Calculated properties

Calculations on ZnS(101̄0) (P6₃mc) [4H polytype] covered by MnPt(110) (P4/mmm) with r²SCAN+rVV10 yield a shortest nearest-neighbour distance across the interface of 2.48 Å and an interface dipole of -0.437 eV.
Calculations on GeSb₂Te₄ (GST124) (R3m, No. 160) with r²SCAN+rVV10 yield an a-axis lattice constant of 4.222 Å, a unit-cell edge length c of 42.87 Å, a crystallographic density Dx of 6.223 g/cm^3, a mean nearest-neighbour (NN) spacing of 2.962 Å, a shortest bond length from Sb to its first coordination sphere of 2.982 Å and a d_max from Sb to its first coordination shell of 3.173 Å. When GeSb2Te4 (stable, layered, R-3m) is measured, the density is 6.467 g/cm³ (calculated from lattice parameters).
Calculations on Mg₂ZrAg₃ (P4/mmm, No. 123) with r²SCAN yield a plasma energy of 5.39 eV, a Fermi velocity vF (rms) of 6.94 ×10⁵ m/s, a resistivity–mean free path product (ρλ) of 12.2 ×10⁻¹⁶ Ω m², a plasma frequency along the direction where it is lowest of 3.72 eV, a largest principal value of ωp of 6.06 eV and a ρ × λ (best axis) of 9.76 ×10⁻¹⁶ Ω m².
With r²SCAN with HSE06 band edges, we obtain for ZrMo₂/6H-SiC(0001̄) (remark: this method failed its lab check) a Schottky barrier to the conduction band of 1.40 eV and a Schottky barrier to the valence band of 1.51 eV.
Calculations on BaSr2Ca3Si2Cl4 (C2) with r²SCAN (remark: doubtful) yield a me* of 0.43 mₑ.
With HSE06 + SOC, we obtain for holes in C₄H₁₄CdCl₄N₂ (P2₁/c, No. 14) a thermopower S with 1e+18 carriers/cm³ at 900 K of 777 uV/K, a thermopower S with 1e+19 carriers/cm³ at 900 K of 579 uV/K, a thermopower S with 1e+20 carriers/cm³ at 900 K of 380 uV/K and a thermopower S with 1e+21 carriers/cm³ at 900 K of 176 uV/K.
Calculations on NaCu3Pd4O12 (Im-3) with r²SCAN yield a formation energy from the elements of -0.7 eV/atom.
Calculations on CdP₂ (cadmium diphosphide) (I4₁22, No. 98) with r²SCAN yield a bulk modulus B of 53 GPa.
Calculations on V(Ti)× in TiCo₂Ni (P4/mmm, No. 123) (32-atom supercell) with PBEsol+DMFT yield a largest persistent d-electron local moment in the paramagnet of 0.614 μ_B and a largest unscreened (instantaneous) d-shell local moment of 1.624 μ_B.
Calculations on SrGeN₂ (I4̄2d, No. 122) with r²SCAN yield a phonon frequency ω of the mode with the highest Raman intensity of 489 cm-1, an integrated intensity of the strongest Raman line as a percentage of the total of 58, a Raman scattering efficiency of the most intense mode of 300 ×10⁻⁹ per cm per sr, a summed Raman efficiency ΣS_i (all peaks) of 510 ×10⁻⁹ per cm per sr and an isotropic average of the electronic dielectric tensor of 5.27.
With r²SCAN + SOC, we obtain for electrons in the conduction band of C₁₂H₆Li₂O₄ (dilithium naphthalenedicarboxylate) (P2₁/c, No. 14) a thermopower S with 1e+18 carriers/cm³ at 900 K of -771 uV/K, a thermopower S with 1e+19 carriers/cm³ at 900 K of -573 uV/K, a thermopower S with 1e+20 carriers/cm³ at 900 K of -374 uV/K and a thermopower S with 1e+21 carriers/cm³ at 900 K of -171 uV/K.
With r²SCAN, we obtain for YScMg₂Ag₄ (R3̄m, No. 166) a bulk modulus B of 75 GPa.
With r²SCAN, we obtain for BaCaPdSi₃ (Fmmm, No. 69) a real dielectric function ε1(633 nm) of 2.4 and an imaginary part of the dielectric function at 633 nm of 9.1.
With v2-sregTM, we obtain for TaWIr3Co3 (Amm2) a density of states within about 0.2 eV of the Fermi energy of 0.472 states/eV per atom, a spin polarisation in the vicinity of the Fermi level of -0.52 % and a largest atomic spin magnetic moment of 1.021 μ_B.
With HSE, we obtain for SrMg₂Sn₂ (P2₁/m, No. 11) a calculated fundamental gap including spin–orbit effects of 0.00 eV.
With r²SCAN, we obtain for SrRuAsF (P4/nmm, No. 129) a width of the photon-energy range with hyperbolic dispersion of 0.26 eV and an average interband ε₂ between 800 and 2500 nm of 4.0.
Calculations on V(Mo)× (next to 8 Mo) in NbW₂Mo₅ (I4/mmm, No. 139) (32-atom supercell) with GGA-PBEsol yield a density of states within about 0.4 eV of the Fermi energy of 0.605 states/eV per atom.
With r²SCAN+rVV10, we obtain for Y₂InAs (Cmcm, No. 63) an unscreened intraband plasma energy of 2.91 eV, a lowest of the three principal unscreened plasma energies of 1.54 eV, a lowest plasmon energy of 13.50 eV, a fraction of incident sunlight absorbed by an opaque specimen of 58 %, a visible light transmission (VLT) through a 10 nm film of 38 % and a width of the photon-energy range with hyperbolic dispersion of 0.53 eV.
Calculations on SrCa₄CdSe₆ (C2/m, No. 12) (-3.6% (010) biaxial strain, out-of-plane dimension fixed) with HSE yield a calculated band gap of 3.0 eV.
Calculations on C12H13ClN2O (Pmn21) with r²SCAN+rVV10 yield a N 2p orbital occupancy per atom of 3.5, an occupied N 2p band center relative to the valence band maximum of -6.43 eV, a Cl 3p orbital occupancy per atom of 5.7 and an occupied Cl 3p band center relative to the valence band maximum of -0.30 eV.
With r²SCAN+rVV10, we obtain for Sr2RhBiN (P4/mmm) an unscreened intraband plasma energy of 3.78 eV, a lowest of the three principal unscreened plasma energies of 2.78 eV, a lowest plasmon energy of 7.58 eV, a plasmonic FOM (−Re ε/Im ε) at 633 nm of 0.24 and a fraction of incident sunlight absorbed by an opaque specimen of 48 %.
With r²SCAN+U, we obtain for BaWF₇ (P2₁/m, No. 11) a mean combined spin moment of each W atom and the polarization it induces of 1 μ_B.
With r²SCAN, we obtain for ScOF (scandium oxyfluoride) (P4₁2₁2, No. 92) an electron DOS effective mass of 4.6 mₑ, a Nc at room temperature of 2.5e+20 cm⁻³, an energy offset of the second conduction band from the first of 0.00 eV, an effective mass of a hole (m*h) of 4.0 mₑ, a valence band DOS mass of 3.9 mₑ and an effective density of states for holes at room temperature of 1.9e+20 cm⁻³.
Calculations on C₆H₁₇NO₂P₂ (P1̄, No. 2) with r²SCAN + SOC yield a r2SCAN Eg w/ SOC of 5.14 eV.